Computed values

At the r2SCAN+U level, NiGa2O4 (R3m) shows an average QTAIM atomic volume of Ni of 9.6 Å3, an average QTAIM atomic volume of Ga of 7.4 Å3 and an average QTAIM atomic volume of O of 11.8 Å3.
At the r2SCAN+rVV10 level, Co(CH4N2S)2(SCN)2 (P-1) shows an average QTAIM atomic volume of Co of 10.4 Å3, an average QTAIM atomic volume of C of 8.4 Å3, an average QTAIM atomic volume of N of 15.7 Å3, an average QTAIM atomic volume of H of 3.0 Å3 and an average QTAIM atomic volume of S of 26.9 Å3.
According to DFT (r2SCAN), MnCu2Zn8 (P-1) has an average QTAIM atomic volume of Mn of 12.6 Å3, an average QTAIM atomic volume of Cu of 13.5 Å3 and an average QTAIM atomic volume of Zn of 13.5 Å3.
At the r2SCAN+rVV10 level, C9H10N2OS (P21) shows an average QTAIM atomic volume of C of 11.0 Å3, an average QTAIM atomic volume of H of 6.0 Å3, an average QTAIM atomic volume of O of 17.3 Å3, an average QTAIM atomic volume of N of 18.9 Å3 and an average QTAIM atomic volume of S of 9.0 Å3.
At the DFT (r2SCAN) level, V12CuAl3 (Pmmm) shows an average QTAIM atomic volume of V of 13.1 Å3, an average QTAIM atomic volume of Cu of 16.3 Å3 and an average QTAIM atomic volume of Al of 14.9 Å3.
At the DFT (r2SCAN) level, RuTiB (Pbam) shows an average QTAIM atomic volume of Ti of 8.6 Å3, an average QTAIM atomic volume of Ru of 16.5 Å3 and an average QTAIM atomic volume of B of 9.2 Å3.
According to r2SCAN+rVV10, C5H5CoN5O3 (P-1) has an average QTAIM atomic volume of Co of 9.4 Å3, an average QTAIM atomic volume of C of 7.9 Å3, an average QTAIM atomic volume of O of 16.5 Å3, an average QTAIM atomic volume of N of 12.5 Å3 and an average QTAIM atomic volume of H of 3.8 Å3.
According to r2SCAN+rVV10, GdFrPo2 (R-3m) has an average QTAIM atomic volume of Fr of 45.5 Å3, an average QTAIM atomic volume of Gd of 20.2 Å3 and an average QTAIM atomic volume of Po of 53.1 Å3.
At the r2SCAN+rVV10 level, AgICl (C2/m) shows an average QTAIM atomic volume of Ag of 18.6 Å3, an average QTAIM atomic volume of I of 37.6 Å3 and an average QTAIM atomic volume of Cl of 28.6 Å3.
At the DFT (r2SCAN) level, GdSeO4Cl (C2/m) shows an average QTAIM atomic volume of Gd of 14.5 Å3, an average QTAIM atomic volume of Se of 8.2 Å3, an average QTAIM atomic volume of Cl of 29.2 Å3 and an average QTAIM atomic volume of O of 15.6 Å3.
At the DFT (r2SCAN) level, Cs2PoF7 (C2/c) shows an average QTAIM atomic volume of Cs of 34.9 Å3, an average QTAIM atomic volume of Po of 12.1 Å3 and an average QTAIM atomic volume of F of 15.2 Å3.
At the r2SCAN+rVV10 level, C6H9NO7S (P-1) shows an average QTAIM atomic volume of C of 10.9 Å3, an average QTAIM atomic volume of H of 3.6 Å3, an average QTAIM atomic volume of O of 17.3 Å3, an average QTAIM atomic volume of N of 7.0 Å3 and an average QTAIM atomic volume of S of 5.2 Å3.
According to DFT (r2SCAN), BaNbO16I5 (Cc) has an average QTAIM atomic volume of Ba of 24.4 Å3, an average QTAIM atomic volume of Nb of 9.6 Å3, an average QTAIM atomic volume of I of 16.7 Å3 and an average QTAIM atomic volume of O of 15.4 Å3.
At the DFT (r2SCAN) level, Au4CuPd2 (C2/m) shows an average QTAIM atomic volume of Pd of 15.2 Å3, an average QTAIM atomic volume of Cu of 11.4 Å3 and an average QTAIM atomic volume of Au of 17.4 Å3.
At the DFT (r2SCAN) level, AgPt3Ca4 (Pmm2) shows an average QTAIM atomic volume of Ca of 14.2 Å3, an average QTAIM atomic volume of Pt of 33.6 Å3 and an average QTAIM atomic volume of Ag of 30.8 Å3.
At the DFT (r2SCAN) level, MnMoAs2 (Pmn21) shows an average QTAIM atomic volume of Mo of 15.1 Å3, an average QTAIM atomic volume of Mn of 11.1 Å3 and an average QTAIM atomic volume of As of 19.1 Å3.
At the r2SCAN+U level, CuLu2O4 (I4/mmm) shows an average QTAIM atomic volume of Lu of 11.7 Å3, an average QTAIM atomic volume of Cu of 10.8 Å3 and an average QTAIM atomic volume of O of 12.0 Å3.
According to r2SCAN+U, MgCoF6 (R-3) has an average QTAIM atomic volume of Mg of 4.6 Å3, an average QTAIM atomic volume of Co of 6.1 Å3 and an average QTAIM atomic volume of F of 13.1 Å3.
According to DFT (r2SCAN), Zr2ZnNaF11 (C2/m) has an average QTAIM atomic volume of Na of 8.3 Å3, an average QTAIM atomic volume of Zn of 8.7 Å3, an average QTAIM atomic volume of Zr of 9.5 Å3 and an average QTAIM atomic volume of F of 15.7 Å3.
According to DFT (r2SCAN), Ca2AgGa7 (P4mm) has an average QTAIM atomic volume of Ca of 14.7 Å3, an average QTAIM atomic volume of Ag of 24.4 Å3 and an average QTAIM atomic volume of Ga of 20.6 Å3.
At the DFT (r2SCAN) level, NiGeS (Pca21) shows an average QTAIM atomic volume of Ni of 11.5 Å3, an average QTAIM atomic volume of Ge of 15.3 Å3 and an average QTAIM atomic volume of S of 17.6 Å3.
At the DFT (r2SCAN) level, Cu3As (Pmmn) shows an average QTAIM atomic volume of Cu of 11.4 Å3 and an average QTAIM atomic volume of As of 17.1 Å3.
According to DFT (r2SCAN), Au3Ba6Ge (P21/m) has an average QTAIM atomic volume of Ba of 35.5 Å3, an average QTAIM atomic volume of Au of 49.3 Å3 and an average QTAIM atomic volume of Ge of 50.4 Å3.
At the DFT (r2SCAN) level, Ta3HfC4 (Pm-3m) shows an average QTAIM atomic volume of Hf of 10.3 Å3, an average QTAIM atomic volume of Ta of 10.9 Å3 and an average QTAIM atomic volume of C of 12.0 Å3.